## C<sub>2</sub>H<sub>2</sub>N<sub>4</sub>O<sub>12</sub> [No. 14], +2.4% biaxial strain in (010), no Poisson relaxation
rVV10 results
remark: doubtful
hole mass (harmonic mean over directions): 4.529 m_e

## BaAu<sub>4</sub>Sn<sub>4</sub> [No. 12]
r2SCAN results
colour CIELAB (L*): 83
colour CIELAB (a*): -1
colour CIELAB (b*): 5
colour CIELAB (C*): 5